Bi3CoO7 (space group Ama2) by r²SCAN+U → stiffness coefficient c11 248 GPa, stiffness coefficient c12 81.1 GPa, stiffness coefficient c13 81.2 GPa, stiffness coefficient c22 195 GPa, stiffness coefficient c23 70.9 GPa, stiffness coefficient c33 217 GPa
Fe-1212 (Cu2FeO7Sr2Y) (space group Ima2) by r²SCAN+U and HSE06 → stiffness coefficient c44 69.0 GPa, stiffness coefficient c55 51.0 GPa, stiffness coefficient c66 53.1 GPa
LaSc4Zn5 (space group P4/mmm) by r²SCAN → stiffness coefficient c11 99.9 GPa, stiffness coefficient c12 53.7 GPa, stiffness coefficient c13 61.4 GPa, stiffness coefficient c33 108 GPa, stiffness coefficient c44 57.3 GPa, stiffness coefficient c66 69.3 GPa
CoGa2Mn3V2 (space group R3m) by r²SCAN → stiffness coefficient c11 233 GPa, stiffness coefficient c12 65.6 GPa, stiffness coefficient c13 36.2 GPa, stiffness coefficient c33 276 GPa, stiffness coefficient c44 38.5 GPa, stiffness coefficient c14 -36.5 GPa